DFT results

At the AMSET without the carriers' screening of phonons (r2SCAN's bands fitted to HSE06's, with spin-orbit coupling) level, α-molybdenum ditelluride (temperature: 600, bands: hse06, carriers: holes, doping: 19) shows a Seebeck coefficient with 10¹⁹ holes per cm³ at 600 K by AMSET of 469 μV/K, a peak power factor with holes at 600 K by AMSET of 55.4 μW/(cm K²), a peak power factor with holes at 600 K by AMSET along the best axis of 79.6 μW/(cm K²), a ratio of the best axis's peak power factor with holes at 600 K by AMSET to the worst axis's at that doping of 10.8 and a peak figure of merit with holes at 600 K for an assumed lattice of 1.74. At the AMSET without the carriers' screening of phonons (r2SCAN's bands fitted to HSE06's, with spin-orbit coupling) level, ordered Mg<sub>0.25</sub>Cd<sub>0.75</sub>Sb (space group Pc, monoclinic) (temperature: 600, bands: hse06, carriers: holes, doping: 19) shows a Seebeck coefficient with 10¹⁹ holes per cm³ at 600 K by AMSET of 253 μV/K, a peak power factor with holes at 600 K by AMSET of 15.6 μW/(cm K²), a peak power factor with holes at 600 K by AMSET along the best axis of 18.6 μW/(cm K²), a ratio of the best axis's peak power factor with holes at 600 K by AMSET to the worst axis's at that doping of 1.3 and a peak figure of merit with holes at 600 K for an assumed lattice of 0.49. At the AMSET without the carriers' screening of phonons (r2SCAN's bands fitted to HSE06's, with spin-orbit coupling) level, LiCu<sub>2</sub>VO<sub>4</sub> (space group I-42m, tetragonal) (temperature: 600, bands: hse06, carriers: holes, doping: 19) shows a Seebeck coefficient with 10¹⁹ holes per cm³ at 600 K by AMSET of 600 μV/K, a peak power factor with holes at 600 K by AMSET of 4.1 μW/(cm K²), a peak power factor with holes at 600 K by AMSET along the best axis of 5.5 μW/(cm K²), a ratio of the best axis's peak power factor with holes at 600 K by AMSET to the worst axis's at that doping of 1.6 and a peak figure of merit with holes at 600 K for an assumed lattice of 0.23.